DFT-r2SCAN predicts that hexagonal HgGa2Te2 (space group P-6m2) has a bulk modulus of 17 GPa.
DFT-r2SCAN gives cubic V3Te (space group Pm-3n) a bulk modulus of 191 GPa.
DFT-r2SCAN gives HfMn6Al6 (space group Imm2) a bulk modulus of 101 GPa.
DFT-r2SCAN predicts that tetragonal Ti3Co2Pt (space group P4/mmm) has a bulk modulus of 174 GPa.
SevenNet-0 (machine-learned potential) gives tetragonal Hf2NiAu (space group P4mm) a bulk modulus of 169 GPa.
r2SCAN+U+rVV10 predicts that monoclinic titanium trichloride (space group C2/c) has a bulk modulus of 18 GPa.
r2SCAN+rVV10 predicts that monoclinic Nb2PdSe6 (space group C2/m) has a bulk modulus of 41 GPa.
PET-MAD-S 1.6 (machine-learned potential) gives monoclinic ordered MgZr0.5Ti0.5N2 (space group P2/m) a bulk modulus of 187 GPa.
DFT-PBEsol gives orthorhombic Nb2Cu (space group Fmmm) a bulk modulus of 177 GPa.
DFT-r2SCAN gives tetragonal Sc3IrPd2 (space group P4/mmm) a bulk modulus of 137 GPa.
DFT-r2SCAN predicts that orthorhombic Sr4Cu3Zn (space group Pmm2) has a bulk modulus of 27 GPa.
r2SCAN+U gives monoclinic TiV2O6 (space group Cm) a bulk modulus of 151 GPa.
DFT-r2SCAN predicts that pyrochlore dysprosium stannate has a bulk modulus of 190 GPa.
DFT-r2SCAN predicts that cubic Zr7Sn (space group Fm-3m) has a bulk modulus of 97 GPa.
DFT-r2SCAN gives orthorhombic Mn3Fe (space group Immm) a bulk modulus of 91 GPa.
r2SCAN+rVV10 gives Cd2TeS (space group P3m1) a bulk modulus of 50 GPa.